{"compound": "CsNa2LaCl6", "space_group": "R3, No. 146", "method": "PET-OMat-S (machine-learned potential)", "lowest optical phonon frequency at Γ (imaginary shown as negative) [1/cm]": 41.10}
{"compound": "germanium(IV) oxide", "space_group": "P21/c, No. 14", "method": "DFT (PBEsol)", "lowest optical phonon frequency at Γ (imaginary shown as negative) [1/cm]": 31.62}
{"compound": "ScZn2In", "space_group": "P4/mmm", "method": "DFT (PBEsol)", "lowest optical phonon frequency at Γ (imaginary shown as negative) [1/cm]": 90.45}
{"compound": "Rb2KAu3Bi2", "space_group": "R-3m, No. 166", "system": "at 2 GPa", "method": "DFT (PBEsol)", "lowest optical phonon frequency at Γ (imaginary shown as negative) [1/cm]": 31.23}
{"compound": "AlPdNiIn", "space_group": "F-43m", "method": "SOGGA11", "lowest optical phonon frequency at Γ (imaginary shown as negative) [1/cm]": 107.1}
{"compound": "Ti2N2S", "space_group": "I4/mmm, No. 139", "system": "on the lattice of Hf2N2S", "method": "r2SCAN meta-GGA", "remark": "doubtful", "lowest optical phonon frequency at Γ (imaginary shown as negative) [1/cm]": -198.1}
{"compound": "In2C3N6", "space_group": "C2/m", "system": "+3% uniaxial strain along [100]", "method": "HSE06 hybrid DFT", "lowest optical phonon frequency at Γ (imaginary shown as negative) [1/cm]": -68.06}
{"compound": "CrB-type yttrium monosilicide", "system": "+1.6% uniaxial strain along [100], other dimensions held", "method": "DFT (PBEsol)", "lowest optical phonon frequency at Γ (imaginary shown as negative) [1/cm]": 146.2}
{"compound": "Ga6AlAsSb6", "space_group": "Imm2, No. 44", "system": "+0.5% uniaxial strain along [100]", "method": "r2SCAN meta-GGA", "lowest optical phonon frequency at Γ (imaginary shown as negative) [1/cm]": 41.18}
{"compound": "Hf2Mo", "space_group": "I4/mmm, No. 139", "method": "r2SCAN meta-GGA", "lowest optical phonon frequency at Γ (imaginary shown as negative) [1/cm]": 90.21}
{"compound": "Zr2RuGe", "space_group": "P21/m", "method": "r2SCAN meta-GGA", "lowest optical phonon frequency at Γ (imaginary shown as negative) [1/cm]": 88.61}
{"compound": "NbSiC2", "space_group": "R3m, No. 160", "method": "PET-OMAD-S (machine-learned potential)", "lowest optical phonon frequency at Γ (imaginary shown as negative) [1/cm]": 143.6}
{"compound": "AgNCO", "space_group": "Cmcm, No. 63", "method": "rVV10", "lowest optical phonon frequency at Γ (imaginary shown as negative) [1/cm]": 24.58}
{"compound": "half-Heusler TiIrAs", "space_group": "F-43m, No. 216", "method": "r2SCAN meta-GGA", "lowest optical phonon frequency at Γ (imaginary shown as negative) [1/cm]": 200.5}
{"compound": "NbPt2", "space_group": "Immm, No. 71", "method": "HISS", "lowest optical phonon frequency at Γ (imaginary shown as negative) [1/cm]": 111.1}
{"compound": "Pb6SnSe7", "space_group": "I4/mmm, No. 139", "method": "r2SCAN meta-GGA", "lowest optical phonon frequency at Γ (imaginary shown as negative) [1/cm]": -64.54}
{"compound": "Ga3AlN4", "space_group": "I-42m", "system": "-4.5% uniaxial strain along [001]", "method": "CHGNet 0.3.0 (machine-learned potential)", "lowest optical phonon frequency at Γ (imaginary shown as negative) [1/cm]": 176.1}
{"compound": "Ni3In", "space_group": "Pm-3m", "system": "+2.4% uniaxial strain along [001]", "method": "MACE-MPA-0 (machine-learned potential)", "lowest optical phonon frequency at Γ (imaginary shown as negative) [1/cm]": 106.6}
{"compound": "Al3BN4", "space_group": "P-43m, No. 215", "system": "at 6 GPa", "method": "DFT (PBEsol)", "lowest optical phonon frequency at Γ (imaginary shown as negative) [1/cm]": 331.9, "ε_∞ (isotropic average)": 4.851, "isotropically averaged refractive index n(λ → ∞)": 2.203, "birefringence n_∥ − n_⊥ relative to the optic axis": 0.000}
{"compound": "ordered Zn0.2Hg0.8S0.2Se0.8", "space_group": "Imm2, No. 44", "method": "Stillinger-Weber (force field)", "lowest optical phonon frequency at Γ (imaginary shown as negative) [1/cm]": 38.53}
{"compound": "Cd2SnS2Se", "space_group": "P3m1, No. 156", "method": "optPBE-vdW", "lowest optical phonon frequency at Γ (imaginary shown as negative) [1/cm]": 56.59}
{"compound": "ordered In0.2Ga0.6Al0.2N", "space_group": "R3m, No. 160", "method": "PET-OMat-S (machine-learned potential)", "lowest optical phonon frequency at Γ (imaginary shown as negative) [1/cm]": 71.07}
{"compound": "Hf2WPd", "space_group": "P4/mmm, No. 123", "system": "+1.5% uniaxial strain along [110]", "method": "r2SCAN meta-GGA", "lowest optical phonon frequency at Γ (imaginary shown as negative) [1/cm]": 87.68}
{"compound": "YScAl2N4", "space_group": "C2/m, No. 12", "method": "MACE-MPA-0 (machine-learned potential)", "lowest optical phonon frequency at Γ (imaginary shown as negative) [1/cm]": 167.5}
{"compound": "GaAl2Sb3", "space_group": "Imm2, No. 44", "method": "r2SCAN meta-GGA", "lowest optical phonon frequency at Γ (imaginary shown as negative) [1/cm]": 64.51, "lattice thermal conductivity at 300 K, averaged over x, y and z [W/mK]": 42.31, "orientation-averaged phonon thermal conductivity at 300 K for isotopically pure material [W/mK]": 43.24}
{"compound": "ordered Ga1.5Al0.5NP", "space_group": "Cmm2, No. 35", "method": "PET-OMAD-S (machine-learned potential)", "lowest optical phonon frequency at Γ (imaginary shown as negative) [1/cm]": 121.9}
{"compound": "Cu2CdGeSe2Te2", "space_group": "Fmm2, No. 42", "method": "DFT (PBEsol)", "lowest optical phonon frequency at Γ (imaginary shown as negative) [1/cm]": 40.76, "lattice thermal conductivity at 300 K, averaged over x, y and z [W/mK]": 3.828, "orientation-averaged phonon thermal conductivity at 300 K for isotopically pure material [W/mK]": 3.874}
{"compound": "Ag2HgBr2I2", "space_group": "P1, No. 1", "system": "-0.75% biaxial strain in the (010) plane", "method": "DFT (PBEsol)", "lowest optical phonon frequency at Γ (imaginary shown as negative) [1/cm]": 24.72}
{"compound": "MgYZnGe2", "space_group": "P3m1, No. 156", "method": "MACE-MPA-0 (machine-learned potential)", "lowest optical phonon frequency at Γ (imaginary shown as negative) [1/cm]": 88.48}
{"compound": "WNi3", "space_group": "P63/mmc", "method": "HSE06 hybrid DFT", "lowest optical phonon frequency at Γ (imaginary shown as negative) [1/cm]": 99.26}
{"compound": "stannite Cu2CdSnTe4", "system": "-1.6% uniaxial strain along [001]", "method": "r2SCAN meta-GGA", "lowest optical phonon frequency at Γ (imaginary shown as negative) [1/cm]": 43.41}
{"compound": "MgHgTe2", "space_group": "P-4m2", "method": "vdW-DF-cx", "lowest optical phonon frequency at Γ (imaginary shown as negative) [1/cm]": 23.85}